Within PBEsol+DMFT, TiCd (P4/nmm) is found to have a calculated bandgap energy of 0.00 eV.
Within r2SCAN, Co1 Fe1 Ni1 Zn1 (F-43m) is found to have a volume magnetization μ_0M of 1.27 T and a spin polarization at E_F of 59 %.
Ge1 Mo1 O6 V1 (Pc) was studied in HSE06, where its optical permittivity ε_opt equals 7.47, its optical refractive index equals 2.73, its Δn equals 0.159, its reflectivity below the band gap equals 0.216 and its electronic polarizability α_e equals 15.0 Å³ per formula unit.
H3 Li1 Rh1 (Pm-3m) was studied in r2SCAN, where its real dielectric function ε_1(633 nm) equals -4.4 and its ε″(633 nm) equals 4.8.
ZrFeIrGa (F-43m) was studied in r2SCAN, where its E above hull equals 196 meV atom⁻¹, its atomization energy per atom equals 5.58 eV atom⁻¹, its volumetric mass density equals 11.05 g cm⁻³ and its formation energy with SOC equals -0.496 eV atom⁻¹.
B33 HfNi (Cmcm) was studied in r2SCAN, where its resistivity at 300 K with current parallel to a equals 21 μΩ-cm, its 300 K resistivity in the b direction equals 30 μΩ-cm and its resistivity parallel to c at 300 K equals 29 μΩ-cm.
Within r2SCAN, a neutral Ge-site vacancy in Ba1 Co2 Ge2 (I4/mmm) (Ge-rich growth conditions) is found to have a formation energy of the unrelaxed defect of 2.91 eV and a variation of the total magnetic moment of 0.0 μ_B.
Pt4 Rb3 Tl4 (I-43m) was studied in r2SCAN+rVV10, where its magnetic moment per atom equals 0.00 Bohr magnetons per atom.